{"formula": "monoclinic CaEr₂Te₄(111)", "sg": "P2/m, no. 10", "xc": "band alignment in G0W0 (on r2SCAN's bands)", "remark": "4f levels left out", "E_vac − E_VBM at the G0W0 level [eV]": 5.80, "surface electron affinity χ at the G_0W_0 level [eV]": 3.99, "CBM energy above the H⁺/H₂ redox level at pH 7 (G₀W₀) [eV]": 0.04, "depth of the G₀W₀ valence band maximum below the water oxidation level at pH 7 [eV]": 0.54, "lesser of the water reduction and oxidation margins at pH 7 from G_0W_0 band edges of the most stable face [eV]": 0.04}
{"formula": "monoclinic Ca₅CdO₆(131)", "sg": "C2/m, no. 12", "case": "atoms: as cut", "xc": "G0W0@r2SCAN, with the vacuum from r2SCAN", "E_vac − E_VBM at the G0W0 level [eV]": 5.86, "surface electron affinity χ at the G_0W_0 level [eV]": 0.53}